Simulation summary

- Mg2Cd2TeSe3 [C2], Se on Te's site, in the growth that favours it most: r2SCAN+rVV10 with HSE06 band edges (remark: Its formation energy is below zero at every Fermi level, so either the crystal takes up this defect in bulk, or a competing phase that would limit it isn't listed) midgap formation energy -0.23 eV
- Mg₂AsP₇ [P1], (001) in-plane biaxial strain of -2%: r²SCAN frequency of the lowest Γ-point optical mode (negative values denote imaginary frequencies) 124.5 cm⁻¹
- GaScCu₂O₄ [P3̄m1], Ga_Sc center, under the most favorable growth conditions for the defect: r2SCAN with HSE06 band edges midgap formation energy -0.10 eV
- Ag₂RhBa₃ [Pnma]: r²SCAN mean Bader effective charge Q_B of Ba 1.10 e, mean Bader effective charge Q_B of Rh -1.21 e, mean Bader effective charge Q_B of Ag -1.04 e
- zinc-blende BiIn: PET-OMat-S (machine-learned potential) formation enthalpy 0.03 eV per atom
- SnAuCu [I4/mmm], V_Cu[0] center, Cu-rich: r²SCAN defect formation enthalpy ΔH_f 0.02 eV
- cubic SnBaO₃ [Pm3̄m], Snᵢ center, under the most favorable growth conditions for the defect: r2SCAN with HSE06 band edges (remark: further charges may be stable) E_form at the VBM (q = 0) 7.59 eV
- Zn₂AgY [Cmcm]: r²SCAN ħω_p 4.69 eV, √⟨v_F²⟩ 4.94 ×10⁵ m/s, ρ_0λ product 12.0 ×10⁻¹⁶ Ω m², ω_p,min 4.00 eV, highest plasma frequency ω_p in any direction 5.45 eV, product of bulk resistivity and mean free path (ρ_0λ) along the optimal axis 9.52 ×10⁻¹⁶ Ω m²